Task: estimate the GAM result for the (11-20) surface of FeCo4Ni3 in R3m (6.1 Å film).
Answer: workfunction 4.2 eV

Q: What does PET-MAD-S 1.6 (machine-learned potential) give for Ru3LiSi2 in P4/mmm?
A: The lowest optical phonon frequency at Γ (imaginary shown as negative) is 66.33 cm-1.